GeIr3Pd3Si2 in P-6, #174
functional: BEEF-vdW
unit-cell volume (Z = 1): 134.1 Å³

Cl4HgPbTl2 in C2/m, #12
functional: DFT (LDA)
unit-cell volume: 437.0 Å³
number of formula units Z: 2
volume per atom: 27.31 Å³

Br6GeRbSc in P312, #149
functional: DFT (r2SCAN)
unit-cell volume (9 atoms): 330.0 Å³
volume per atom: 36.66 Å³

Fe2Rh5Si in Pbam
functional: DFT (r2SCAN)
unit-cell volume: 212.6 Å³
number of atoms in the cell: 16
volume per atom: 13.29 Å³

Li4Zn4As3P in P-43m
functional: PET-OMat-S (machine-learned potential)
unit-cell volume (12 atoms): 206.6 Å³
volume per atom: 17.22 Å³

Nb2TaTiZn12 in I4/mmm, #139
functional: DFT (r2SCAN)
unit-cell volume (Z = 2): 471.8 Å³

NbSe2 in P42/mnm
functional: HISS
unit-cell volume (6 atoms): 137.7 Å³

ordered LiBr0.5Cl0.5 in R-3m, #166
functional: DFT (r2SCAN)
unit-cell volume (hexagonal axes, 12 atoms): 220.9 Å³